Calculated properties

Cu2SnP (space group Pmmn) by r2SCAN -> field gradient Vzz (P) -2.09 ×10²¹ V/m², field gradient's asymmetry (P) 0.02
InZr₂ (space group C2/m), (100) slab, 11.5 Å thick by r2SCAN -> mean distance to the nearest neighbour 3.062 Å, distance between the film's outermost nuclei 10.67 Å, shortest distance between two atoms 3.032 Å
NiSi₂Ti, (100) slab, around 11 Å in thickness, indices relative to the ordered structure's axes, outermost Ti exchanged for Hf by PBEsol -> mean distance to the nearest neighbour 2.409 Å, height between the outermost atoms 9.177 Å, distance from a replaced site to the nearest atom of the rest of the film 2.667 Å
Ga2GeSe (space group I-42d) by HSE06 with spin–orbit coupling -> undoped Seebeck coefficient (a, 900 K) -467 μV/K, undoped Seebeck coefficient (c, 900 K) -477 μV/K
Co₄Nb₈Sb₃Sn (space group Cm), under biaxial strain of -1.2% in the (100) plane by HSE06 -> density of states within about 0.4 eV of the Fermi level 0.396 states/eV per atom, energy relative to the unstrained cell 5.311 meV/atom, mean in-plane stress, positive in tension -4.106 GPa
Cl₇Np₂Rb (space group Cmmm) by r2SCAN+rVV10 -> site moments (Np) 3.68 μB
GaLaSe₃ (space group C2/m) by r2SCAN with spin–orbit coupling -> valence spin splitting 0.00 meV, valence spin splitting coefficient α 0.00 eV Å, conduction spin splitting 0.00 meV, conduction spin splitting coefficient α 0.00 eV Å
ordered Mg₀.₅Zn₀.₅Lu (space group P4/mmm) by r2SCAN -> resistivity times mean free path, ρλ (in the basal plane) 14.59 10⁻¹⁶ Ω m², resistivity times mean free path, ρλ (along c) 12.34 10⁻¹⁶ Ω m²
ordered Hf₀.₅Ti₀.₅O₂ (space group P1̄), Cl_O center, on the 2i (0.22, 0.08, 0.88) site by HSE06 -> zero phonon line (hole capture at charge 0) 3.84 eV, relaxation energy (hole capture at charge 0) 0.88 eV, mean phonon energy (hole capture at charge 0) 78 meV, lower bound on the Huang Rhys factor (hole capture at charge 0) 11.2, classical barrier to nonradiative capture (hole capture at charge 0) 2.49 eV, emission peak if radiative (hole capture at charge 0) 2.96 eV
CaCsI₆U (space group P3̄1c) by r2SCAN+U -> mean Bader basin volume (Cs) 42.4 Å³, mean Bader basin volume (Ca) 14.8 Å³, mean Bader basin volume (U) 24.5 Å³, mean Bader basin volume (I) 57.1 Å³
Ac2TlIn (space group Fm-3m) by r2SCAN -> wavelength (dip in reflectance) 510 nm, reflectance (dip in reflectance) 63 %
Au₂Ba₂In₃ (space group C2/m) by r2SCAN -> volume 29 Å³/atom
CoIr₂Sr₂ (space group Immm) by r2SCAN -> formation energy -0.2 eV/atom
KMgBi (space group P4/nmm), electrons by r2SCAN with spin–orbit coupling (remark: The undoped crystal's own electrons and holes change the coefficient by 10 μV/K or more up to 10¹⁸ per cm³ at 900 K, and the second set's often at heavier doping and lower temperature too. Those values hang on the gap, and on giving electrons and holes the same relaxation time. r2SCAN usually makes a gap too narrow. HSE06 gives these bands a gap of 0.46 eV) -> Seebeck coefficient at 600 K (doping 1e+18 per cm³) -270 μV/K, Seebeck coefficient at 600 K (doping 1e+19 per cm³) -114 μV/K
Mn₄Pt₁₅Sn (space group P4/mmm) by r2SCAN -> electrons per atom (filled shells, Sn 5p) 2.5, band centre from the Fermi level (filled shells, Sn 5p) -5.30 eV
Ba3ZnON2 (space group P4/mmm) by HSE06 with spin–orbit coupling -> undoped Seebeck coefficient (a, 900 K) 93 μV/K, undoped Seebeck coefficient (c, 600 K) -916 μV/K, undoped Seebeck coefficient (c, 900 K) -692 μV/K
CdMgS₄Zn₂ (space group I4̄2m), free carriers (electrons) by r2SCAN with spin–orbit coupling -> highest power factor over relaxation time (300 K) 1.9 ×10¹⁰ W/(m K² s), highest power factor over relaxation time (600 K) 5.1 ×10¹⁰ W/(m K² s), highest power factor over relaxation time (900 K) 9.2 ×10¹⁰ W/(m K² s)
cubic perovskite thallium manganese chloride by HSE06 -> theoretical least direct gap 5.12 eV, theoretical band gap with spin-orbit coupling 4.59 eV
ScAl₃(100) on a HgF₂(110) substrate, lattice match 3 by r2SCAN+rVV10 -> shortest distance across 1.76 Å, interface dipole -1.70 eV
AtClEu (space group Pnma) by r2SCAN+rVV10 -> electrons per atom (filled shells, Eu 5d) 1.2, electrons per atom (filled shells, Eu 4f) 7.0, band centre from the valence band top (filled shells, Eu 4f) -0.08 eV, electrons per atom (filled shells, At 6p) 5.2, band centre from the valence band top (filled shells, At 6p) -3.50 eV, electrons per atom (filled shells, Cl 3p) 5.4
Cs2ZnPb (space group Cmcm) by r2SCAN -> shear modulus 4 GPa, Young's modulus 10 GPa
BLa (space group Cmcm) by r2SCAN+rVV10 -> layer thickness between outermost nuclei 3.49 Å, layer spacing in the crystal 7.38 Å, shortest contact between layers 4.54 Å
Ba₂NbO₄ (space group I4/mmm) by r2SCAN -> nearest neighbours (Nb–O) 2.05 Å, nearest neighbours (Ba–O) 2.68 Å
NbW (space group P4/nmm) by r2SCAN -> states at the Fermi level 0.56 per eV per atom
As₃Ba₂Pd₂Pt₂ (space group I4̄m2), lattice parameters set to Ba₂Pt₂Pd₂P₃ values by PBEsol -> bulk modulus 151 GPa
Bi₉Sb (space group Cm) by r2SCAN+rVV10 -> states at Fermi level with spin-orbit coupling 0.03 per eV per atom
CoSi₂(001)/Si(001) contact with a half-monolayer Co interface layer and Mo dopant on the interfacial Co site, 1.69 × 10¹⁴ atoms per square centimeter by r2SCAN (remark: another sort of site lies lower; a lone dopant may differ; an idealized interface; this method failed its lab check) -> electron barrier 0.44 eV, hole barrier 0.34 eV
C5H16N2O10Te2V2 (space group P-1) by r2SCAN+U+rVV10 -> electrons per atom (filled shells, C 2p) 3.1, band centre from the valence band top (filled shells, C 2p) -4.16 eV, electrons per atom (filled shells, O 2p) 4.9, band centre from the valence band top (filled shells, O 2p) -2.29 eV, electrons per atom (filled shells, Te 5s) 1.4, band centre from the valence band top (filled shells, Te 5s) -7.96 eV
B₄HoMo (space group Pbam), absolute temperature 300 K by r2SCAN -> median free path (heat carriers) 300 nm, median speed (heat carriers) 4.4 km/s, median lifetime (heat carriers) 60 ps
CuO₃Y (space group R3̄c) by HSE06 -> density of states within about 0.4 eV of the Fermi level 0.182 states/eV per atom, highest zone-centre vibration of the computed cell 625.4 cm⁻¹
a-Si₀.₉₃Sr₀.₀₇O₀.₁₃₃N₁.₁₉₈ by r2SCAN (remark: a learned potential made the glass) -> static dielectric constant 8.873
Cu₂O₂₄P₆TeV₃ (space group P1) by r2SCAN+U -> volume 12 Å³/atom